Zr12Co15Al32 in R3m, no. 160
functional: r2SCAN
unit-cell volume (hexagonal axes): 2620 Å³
number of atoms in the cell: 177

AlB2-type thorium disilicide
functional: PET-MAD (a learned potential that was trained on r²SCAN), at its own relaxed structure and not DFT's
unit-cell volume: 60.96 Å³
number of formula units Z: 1

Rb2KVF6 in Fm-3m, no. 225
functional: PBEsol
unit-cell volume: 689.5 Å³
number of atoms in the cell: 40
volume per atom: 17.24 Å³

CrMoN2 in P63/mmc, no. 194
functional: optB88-vdW
unit-cell volume: 72.89 Å³
number of atoms in the cell: 8
volume per atom: 9.111 Å³

Ti4SnPN2 in P-6m2, no. 187
functional: PBEsol
unit-cell volume: 103.5 Å³
number of formula units Z: 1

TiMoCS in P-6m2, no. 187
functional: PET-OMat-S (machine-learned potential)
unit-cell volume: 100.7 Å³
number of formula units Z: 2
volume per atom: 12.58 Å³

NaBSiS4 in I-4, no. 82
functional: PBEsol
unit-cell volume: 278.5 Å³
number of atoms in the cell: 14

MgGaAlSeS2Te in P1, no. 1
functional: PBEsol
unit-cell volume: 174.3 Å³
number of atoms in the cell: 7

SrMgZn2Si2 in P-3m1, no. 164
functional: HSE06
unit-cell volume (Z = 1): 122.6 Å³

barium zinc orthosilicate in I-4, no. 82
functional: r2SCAN
unit-cell volume (Z = 2): 214.1 Å³

TiTa in R-3m, no. 166
functional: PBE
unit-cell volume (hexagonal axes, 6 atoms): 108.3 Å³

MoRu in R-3m
functional: PET-MAD-S 1.6 (machine-learned potential)
unit-cell volume (hexagonal axes, Z = 3): 88.17 Å³

YNiGa in P-62m
functional: r2SCAN
unit-cell volume (9 atoms): 158.9 Å³

Nd2Be2O5 in C2/c, no. 15
functional: r2SCAN
unit-cell volume (36 atoms): 394.9 Å³

aluminum tetraoxycarbide in Cmc21, no. 36
functional: vdW-DF2
unit-cell volume (36 atoms): 467.0 Å³
volume per atom: 12.97 Å³

Sc2Ti5O13 in P-1, no. 2
functional: r2SCAN
unit-cell volume: 435.2 Å³
number of formula units Z: 2
volume per atom: 10.88 Å³